First-principles data

| formula | symmetry | functional | remark | result |
|---|---|---|---|---|
| CsAuSe3 | C2/c | r2SCAN+rVV10 | - | total spin moment 0.00 μB/formula unit |
| Pd3CuAl | Cmcm | r²SCAN | - | net magnetic moment per formula unit 0.00 μB |
| Li5Sr2Mg2O2F9 | P4mm | r²SCAN | - | total magnetic moment 0.00 μB/formula unit |
| MgIrB4 | Pbam | r²SCAN | - | net moment 0.00 μB per formula unit |
| YCo3Ti2N4 | C2/m | r²SCAN | the magnetic order is undecided | net moment per formula unit 4.71 μB |
| NbMoB2 | Amm2 | r²SCAN | - | total spin moment per formula unit 0.00 μB |
| Ti2Co3Si | P6_3/mmc | r²SCAN | the magnetic order is undecided | total spin moment 0.1 μB/formula unit |
| Heusler LuNi2Sn | Fm-3m | r²SCAN | - | net magnetic moment 0.00 μB/formula unit |
| Rb2CuHgF6 | I4/mmm | r²SCAN | - | magnetic moment 1.0 μB/formula unit |
| Rb3Mn2Br4Cl3 | Immm | r2SCAN+U+rVV10 | - | total magnetic moment 0.00 μB/formula unit |
| W3ReSiP5 | Cm | r²SCAN | - | net moment 0.00 μB/formula unit |
| Sr2SnO4 | Cmce | r²SCAN | - | magnetic moment per formula unit 0.00 μB |